the iron tin ruthenium oxide FeSnRuO6 (space group P42nm, no. 102) was studied in r2SCAN+U, where its Fe-site V_zz equals 2.30 ×10²¹ V/m², its EFG asymmetry parameter η at the Fe site equals 0.15, its Sn-site V_zz equals 4.41 ×10²¹ V/m², its EFG asymmetry parameter η at the Sn site equals 0.54, its Ru-site V_zz equals 3.97 ×10²¹ V/m² and its EFG asymmetry parameter η at the Ru site equals 0.36.

CoGaSn (space group F-43m) was studied in r²SCAN, where its bare plasma frequency ω_pl equals 6.42 eV, its Fermi velocity v_F (rms) equals 6.47 ×10⁵ m/s and its resistivity–mean free path product (ρλ) equals 7.92 ×10⁻¹⁶ Ω m².

Within r²SCAN, Al6 Am4 O12 Po1 (space group I-43m, no. 217) is found to have a magnitude of the Am spin magnetic moment with spin-orbit coupling of 6.01 Bohr magnetons and a total spin magnetic moment with spin-orbit coupling of 27.42 μB per formula unit.

the W-Mo compound WMo3 (space group Fm-3m, no. 225) was studied in r²SCAN, where its W root mean square displacement (1D RMSD) at 298 K equals 0.050 Å and its Mo root mean square displacement (1D RMSD) at 298 K equals 0.051 Å.

the yttrium indium telluride YInTe3 (space group Ama2, no. 40) was studied in r2SCAN and r2SCAN+rVV10, where its ω_LO,max equals 201 cm⁻¹.

the Mo-Rh compound MoRh (space group P4/mmm, no. 123) was studied in vdW-DF2, where its lowest optical phonon frequency at Γ (imaginary shown as negative) equals 125.4 cm⁻¹.

PbSmInBr6 (space group P-31c) was studied in HSE (remark: 4f levels left out), where its computed VBM–CBM gap equals 3.72 eV.

Within HSE, the lithium magnesium neptunium oxide Li3Mg2NpO6 (space group C2/m, no. 12) is found to have a computed minimum direct band gap of 3.17 eV.

Eu3Si2S8 (space group R-3c) was studied in HSE, where its computed E_g (one spin channel) equals 4.24 eV.

Within r2SCAN with HSE06 band edges, nitrogen replacing oxygen in Ge1 Mg1 O6 Te1 (space group P-31c, no. 163) is found to have a trap level E_t − E_v (3+/2+) of 1.02 eV, a trap depth E_c − E_t (3+/2+) of 3.71 eV, an acceptor ionization energy (0/1−) of 3.17 eV and a trap depth E_c − E_t (0/1−) of 1.56 eV.

Within r²SCAN, the Ti-Zn-Ga compound Ti4Zn5Ga2 (space group P2/m, no. 10) is found to have a Ga-site V_zz of 4.51 ×10²¹ V/m², an EFG asymmetry parameter η at the Ga site of 0.29, a size of the Ga NMR quadrupolar coupling C_Q of 18.7 MHz and a highest pure quadrupole resonance frequency of gallium of 9.45 MHz.

Within r²SCAN, LuOsB2 (space group Pnma) is found to have a magnetic moment of 0.00 μB/atom.

the Mo-Fe-Ir compound MoFe3Ir12 (space group P4/mmm, no. 123) was studied in r²SCAN, where its ⟨V_Bader⟩(Mo) equals 11.2 Å3, its ⟨V_Bader⟩(Fe) equals 9.1 Å3 and its ⟨V_Bader⟩(Ir) equals 15.4 Å3.

Within r2SCAN shifted to the HSE06 gap, the silver indium fluoride Ag3InF8 (space group P1, no. 1) is found to have a computed onset energy in excess of the band gap E_g of 0.05 eV, a lowest photon energy with direct absorption coefficient α_dir ≥ 10 μm⁻¹ of 0.95 eV and an ideal solar conversion efficiency of a 0.5 micron thick PV cell without phonon-assisted absorption of 26.9 %.

Br9 Cs3 Ge2 Sn1 (space group P-3m1, no. 164) was studied in r2SCAN+rVV10, where its convex hull distance ΔE_hull equals 16 meV atom⁻¹, its E_coh per atom equals 3.09 eV atom⁻¹, its mass density equals 4.39 g/cc and its formation energy with SOC equals -1.268 eV atom⁻¹.

Within DFT-LDA, the W-Ru-Co-Ni compound WRuCoNi (space group Pmmm, no. 47) is found to have a magnetic moment of 0.13 μB/atom.

C12H8CdN10S2 (space group Aea2, no. 41) was studied in r2SCAN+rVV10, where its effective hole mass parallel to a equals 4.6 m₀.

Ge7 La4 Ni6 Pt2 Si1 (space group I-42m, no. 121) was studied in r²SCAN, where its ΔH_f equals -0.79 eV atom⁻¹.

Within HSE, the bismuth molybdenum fluoride BiMoF6 (space group R-3, no. 148) is found to have a max abs(m) in Mo atomic spheres of 1.76 Bohr magnetons.

the lithium calcium copper fluoride Li4CaCu3F12 (space group Im-3, no. 204) was studied in HSE, where its max abs(m) in Cu atomic spheres equals 0.81 Bohr magnetons.

Fd-3m LaPt2(110) on top of Im-3 iridium triantimonide (110) was studied in r2SCAN+rVV10, where its d_min (film–substrate) equals 2.62 Å.

the iron aluminum titanium oxide FeAlTiO5 (space group Cmc21, no. 36) was studied in r2SCAN+U and HSE06, where its largest thickness-shear coupling k² equals 0.7 %, its maximum e_31,f equals 0.31 C/m2 and its maximum energy harvesting figure of merit equals 0.67 GPa.

The (001) surface of Ca3MgSe4 (space group P4/mmm) was studied in r²SCAN, where its surface formation energy equals 0.42 J/m2.

Within r2SCAN+rVV10, P4/nmm calcium hydride chloride (001) on top of Fm-3m manganese(II) oxide (100) is found to have an interfacial work of separation of 0.35 J/m2, a d_min (film–substrate) of 2.90 Å and an interface dipole Δ of -0.26 eV.

Within HSE, the lutetium iridium oxide Lu3IrO7 (space group P21/m, no. 11) is found to have a max abs(m) in Ir atomic spheres of 0.88 Bohr magnetons and a max abs(m) in O atomic spheres of 0.20 Bohr magnetons.

Within r2SCAN+rVV10, C8H5NOS2 (space group Pna21) is found to have an O-site V_zz of -12.5 ×10²¹ V/m², an EFG asymmetry parameter η at the O site of 0.28, a size of the O NMR quadrupolar coupling C_Q of 7.72 MHz, a highest pure quadrupole resonance frequency of oxygen of 2.28 MHz, a N-site V_zz of -8.97 ×10²¹ V/m² and an EFG asymmetry parameter η at the N site of 0.22.

Within r2SCAN+U, Mg1 Mn1 O7 P2 (space group P-1, no. 2) is found to have an elastic modulus c44 of 47.2 GPa, an elastic modulus c55 of 81.1 GPa, an elastic modulus c66 of 74.4 GPa, an elastic modulus c14 of 1.3 GPa, an elastic modulus c15 of 6.5 GPa and an elastic modulus c16 of -3.4 GPa.

Within r2SCAN+rVV10, the rubidium lead bromide Rb4PbBr6 (space group R-3c, no. 167) is found to have a Pb–Br nearest-neighbor distance of 3.01 Å and a Rb–Br nearest-neighbor distance of 3.39 Å.

Within r²SCAN, SrLa3Au4 (space group P4/mmm) is found to have a DOS at the Fermi level of 0.78 per eV per atom.

Within r2SCAN+rVV10 shifted to the HSE06 gap, K2TP (space group P21/c, no. 14) is found to have a lowest photon energy with direct absorption coefficient α_dir ≥ 1 μm⁻¹ of 4.60 eV, a computed onset energy in excess of the band gap E_g of 0.07 eV, a lowest photon energy with direct absorption coefficient α_dir ≥ 10 μm⁻¹ of 4.70 eV, an α_direct at λ = 589 nm of 0.00 per μm and an ideal solar conversion efficiency of a 0.5 micron thick PV cell without phonon-assisted absorption of 0.0 %.

the manganese iron nickel silicide MnFeNiSi (space group F-43m, no. 216) was studied in r²SCAN, where its magnetic moment equals 1.25 μB/atom.

the hafnium zirconium ruthenium silicide HfZr2Ru5Si2 (space group P4/mbm, no. 127) was studied in r²SCAN, where its Re(ε) at 633 nm equals 14 and its dielectric loss factor ε″ at 633 nm wavelength equals 26.